First-principles data

Compound  Symmetry  Method  Lowest optical phonon at the zone centre (negative if imaginary) [cm⁻¹]  Mean electronic relative permittivity  Long-wavelength refractive index (mean over directions)  Birefringence (extraordinary less ordinary index)
In2LuKBr6  R3  DFT (PBEsol)  34.35  3.876  1.969  -0.052